Simulation summary

## GaO₂Sn (space group R-3m)
r²SCAN results
conventional cell volume (hexagonal axes, Z = 3): 159.1 Å³

## Fe₂Rh (space group Fd-3m)
SevenNet-l3i5 (machine-learned potential) results
conventional cell volume (Z = 8): 295.4 Å³

## N₂NbY (space group Pnma)
PET-OMAD-S (machine-learned potential) results
conventional cell volume: 196.6 Å³
number of atoms in the cell: 16

## ZrVO4 (space group I41/a)
r²SCAN results
conventional cell volume: 255.8 Å³
number of formula units Z: 4

## CdPb₂S₄Sn (space group Pmm2)
r²SCAN results
conventional cell volume (Z = 1): 196.3 Å³

## β-Ge3N4 (space group P63/m)
r2SCAN+D3(BJ) results
conventional cell volume: 172.6 Å³
number of formula units Z: 2
volume per atom: 12.33 Å³

## Ag₈Cl₁₀LiNa (space group P-1)
PBE+D4 results
conventional cell volume: 419.9 Å³
number of formula units Z: 1

## NiPt (space group P2/m)
GGA-PBEsol results
conventional cell volume (Z = 6): 154.5 Å³
volume per atom: 12.87 Å³

## Ca₄MgZn(AsO₄)₄·4H₂O (space group P-1)
r²SCAN results
conventional cell volume: 396.3 Å³
number of formula units Z: 1

## BiO₆Sr₂Ta (space group P4/mmm)
MACE-MPA-0 (machine-learned potential) results
conventional cell volume: 156.4 Å³
number of atoms in the cell: 10
volume per atom: 15.64 Å³

## wurtzite cadmium(II) selenide (space group P6₃mc)
Stillinger-Weber (force field) results
conventional cell volume: 110.7 Å³
number of formula units Z: 2
volume per atom: 27.68 Å³

## tetragonal Mo5Si3 (space group I4/mcm)
PBE0 results
conventional cell volume (Z = 4): 448.6 Å³

## zinc-blende boron monophosphide
LDA results
conventional cell volume: 90.54 Å³
number of atoms in the cell: 8
volume per atom: 11.32 Å³

## Mn4Ag3O8 (space group Pmmn)
PBE+U results
conventional cell volume (Z = 2): 410.1 Å³

## Ca₂N₃Sb (space group C2/c)
r2SCAN+D3(BJ)-ATM results
conventional cell volume (Z = 4): 377.8 Å³

## Pd4GeSi (space group C2/m)
GGA-PBEsol results
conventional cell volume: 187.2 Å³
number of formula units Z: 2